tetragonal Ti5Mo4Ru (space group P4/mmm, tetragonal) by r2SCAN → volume of the conventional unit cell 154.1 Å³, number of atoms in the cell 10
monoclinic Cu4Si2S4TeSe (space group Cm, monoclinic) by HSE06 → volume of the conventional unit cell (24 atoms) 474.3 Å³